When tetragonal Zr4Ti4CuAg3 in I4mm is calculated with rVV10, the volume of the unit cell (Z = 2) is 458.1 Å³. We ran r²SCAN on Nb2InC MAX phase in P63/mmc and found that its volume of the unit cell (8 atoms) is 126.6 Å³. When orthorhombic NiCu in Pmmn is calculated with GGA-PBEsol, the volume of the unit cell (4 atoms) is 43.52 Å³. We ran r2SCAN+rVV10 on monoclinic K3NpSn2Se6 in C2/m and found that its volume of the unit cell (Z = 2) is 703.0 Å³. When tetragonal SrHg2In2 in I4/mmm is calculated with r²SCAN, the volume of the unit cell (10 atoms) is 273.1 Å³. When rhombohedral ordered Mg0.5Cd0.5O in R-3m is calculated with HSE, the volume of the unit cell (hexagonal axes, 12 atoms) is 134.5 Å³. We ran r²SCAN on SnSi2O6 in C222 and found that its volume of the unit cell is 290.1 Å³, its number of formula units Z is 2 and its volume per atom is 16.12 Å³. We ran r2SCAN+rVV10 on tetragonal W8Cr in I4/mmm and found that its volume of the unit cell (Z = 2) is 276.4 Å³ and its volume per atom is 15.35 Å³.